Calculated properties

- monoclinic C<sub>15</sub>H<sub>12</sub>Br<sub>2</sub>N<sub>2</sub>O<sub>3</sub> (space group Cc, no. 9), vacancy on the H sublattice, 4a (0.25, 0.03, 0.76): r²SCAN+rVV10 with HSE06 band edges (remark: further charges may be stable) E(0/-) - E<sub>VBM</sub> 1.62 eV, E<sub>CBM</sub> - E(0/-) 1.57 eV
- tetragonal CN<sub>3</sub>Ti<sub>4</sub> (space group I4/mmm, no. 139): DFT-r2SCAN ab-plane electron-phonon resistivity at 300 K 12.49 μΩ cm, c-axis ρ<sub>e</sub>-ph at 300 K 35.74 μΩ cm, λ<sub>e</sub>-ph 0.459, mean free path of electrons at 300 K 6.449 nm
- monoclinic AcBGa<sub>2</sub>O<sub>6</sub> (space group C2/c, no. 15): DFT-r2SCAN number of electrons in occupied 5f states per Ac atom 0.4, barycentre of the filled part of the Ac 5f band referenced to the valence band edge E<sub>v</sub> -2.03 eV, number of electrons in occupied 2p states per B atom 1.0, barycentre of the filled part of the B 2p band referenced to the valence band edge E<sub>v</sub> -4.69 eV, number of electrons in occupied 2p states per O atom 4.9, barycentre of the filled part of the O 2p band referenced to the valence band edge E<sub>v</sub> -2.07 eV
- As2SSe2 (space group R-3m), -2.25% biaxial strain in the (0001) plane, other dimensions held: PBE0-1/3 theoretical lowest direct band-gap energy E<sub>dir</sub> 1.645 eV
- monoclinic Cr<sub>5</sub>LiS<sub>8</sub> (space group Cm, no. 8): DFT-r2SCAN average Li Bader charge 0.91 e, average Cr Bader charge 1.39 e, average S Bader charge -0.98 e
- monoclinic BaCaCu<sub>8</sub>P<sub>4</sub> (space group C2/m, no. 12), +0.75% isotropic strain within the (100) plane: DFT-HSE06 theoretical band gap E<sub>g</sub> 0.00 eV
- orthorhombic BaGaN (space group Pmma, no. 51): r²SCAN+rVV10 number of electrons in occupied 5p states per Ba atom 5.9, mean energy of the filled barium 5p states measured from the Fermi level -12.66 eV, number of electrons in occupied 4s states per Ga atom 1.3, mean energy of the filled gallium 4s states measured from the Fermi level -5.27 eV, number of electrons in occupied 4p states per Ga atom 1.6, mean energy of the filled gallium 4p states measured from the Fermi level -1.94 eV
- CaRhAsO6 (space group P-31c): DFT-r2SCAN zz component of the As electric-field-gradient tensor in its principal axis system 2.32 ×10²¹ V/m², electric field gradient asymmetry η at the arsenic nucleus 0.00, absolute value of eQV_zz/h at the arsenic nucleus 17.4 MHz, highest ν<sub>NQR</sub>(As) 8.71 MHz, zz component of the O electric-field-gradient tensor in its principal axis system -7.93 ×10²¹ V/m², electric field gradient asymmetry η at the oxygen nucleus 0.95
- wurtzite-derived zinc silicon nitride, Al dopant on a Zn site, defect formation energy minimized over growth conditions: r²SCAN with HSE06 band edges E<sub>form</sub> (E<sub>F</sub> at midgap) -0.06 eV
- hexagonal CuGeNd<sub>3</sub>Se<sub>7</sub> (space group P6<sub>3</sub>, no. 173): r²SCAN+rVV10 first-neighbor distance r(Ge–Se) 2.32 Å, first-neighbor distance r(Cu–Se) 2.37 Å, first-neighbor distance r(Nd–Se) 2.93 Å
- Y5Al3C4 (space group P4/mbm), C migration by the vacancy mechanism, path: the easiest: r²SCAN on a learned potential's paths diffusion energy barrier 2.85 eV
- VCoP2 (space group P-3m1): DFT-r2SCAN shear elastic modulus 92 GPa, modulus of elasticity 226 GPa
- chalcopyrite cadmium silicon arsenide, +1% strain applied along the [001] axis: DFT-PBEsol harmonic mean of the directional hole effective masses 0.105 mₑ, E<sub>strain</sub> 0.349 meV/atom, uniaxial stress (+ tensile, − compressive) 0.504 GPa
- AgPbF6 (space group P-1): DFT-r2SCAN net spin moment 0.00 μB/atom
- orthorhombic Cl<sub>4</sub>CuGa (space group Pna2<sub>1</sub>, no. 33): DFT-r2SCAN elastic modulus c<sub>44</sub> 6.8 GPa, elastic modulus c<sub>55</sub> 5.1 GPa, elastic modulus c<sub>66</sub> 8.1 GPa
- monoclinic Ba<sub>2</sub>O<sub>5</sub>Y<sub>2</sub> (space group C2/m, no. 12), O self-interstitial, defect formation energy minimized over growth conditions: r²SCAN with HSE06 band edges (remark: further charges may be stable) E<sub>form</sub> (E<sub>F</sub> at midgap) 0.81 eV
- tetragonal AlBiCu<sub>2</sub>Se<sub>4</sub> (space group I-42m, no. 121): r²SCAN with spin–orbit coupling (remark: The undoped crystal's own electrons and holes change the coefficient by 10 μV/K or more up to 10¹⁹ per cm³ at 300 K, up to 10²⁰ at 600 K and up to 10²⁰ at 900 K, and the second set's often at heavier doping and lower temperature too. Those values hang on the gap, and on giving electrons and holes the same relaxation time. r2SCAN usually makes a gap too narrow. HSE06 gives these bands a gap of 0.38 eV) intrinsic a-axis conductivity normalised by the relaxation time τ at 300 K 0.35 ×10¹⁸ per Ω m s, intrinsic a-axis conductivity normalised by the relaxation time τ at 600 K 2.9 ×10¹⁸ per Ω m s, intrinsic a-axis conductivity normalised by the relaxation time τ at 900 K 7.2 ×10¹⁸ per Ω m s, undoped electrical conductivity over relaxation time along the c axis at 300 K 0.093 ×10¹⁸ per Ω m s, undoped electrical conductivity over relaxation time along the c axis at 600 K 0.70 ×10¹⁸ per Ω m s, undoped electrical conductivity over relaxation time along the c axis at 900 K 1.6 ×10¹⁸ per Ω m s
- rhombohedral H<sub>6</sub>ThY<sub>3</sub> (space group R-3m, no. 166): r²SCANh first-stage gravimetric H<sub>2</sub> release capacity 1.20 %
- Ag2HgBr2I2 (space group P1), +1.5% biaxial strain in the (010) plane: DFT-PBEsol softest optical mode frequency at q = 0 (negative if unstable) 25.99 cm⁻¹
- tetragonal ordered Hf<sub>0.5</sub>Ti<sub>1.5</sub>Zn (space group P4/mmm, no. 123): DFT-r2SCAN hyperbolic bandwidth 0.00 eV, mean imaginary part of the interband dielectric function from 800 to 2500 nm 40
- tetragonal ordered Sr<sub>0.2</sub>Ca<sub>0.8</sub>Te (space group I4/mmm, no. 139): r²SCAN+rVV10 shifted to the HSE06 gap theoretical absorption threshold measured from the band-gap energy 1.00 eV, direct absorption onset at α = 10 μm⁻¹ 3.43 eV, linear absorption coefficient (direct transitions, 589 nm) 0.00 per μm, photovoltaic efficiency limit of a 0.5 μm film from direct optical transitions 2.2 %
- Tm3Ru (space group Pnma): DFT-r2SCAN N_5d(E<sub>F</sub>) of Tm in states/(eV·Tm atom) 0.53, N_4d(E<sub>F</sub>) of Ru in states/(eV·Ru atom) 0.23
- CuAu-I Ga<sub>0.5</sub>Al<sub>0.5</sub>As: r²SCAN+rVV10 V/N 22.6 Å³ per atom
- cubic HfIrMnRh (space group F-43m, no. 216): PET-OMat-S (machine-learned potential) polycrystalline longitudinal sound velocity 4.278 km s⁻¹, aggregate shear-wave velocity V<sub>S</sub> 2.011 km s⁻¹, Debye temperature from elastic constants 268.2 K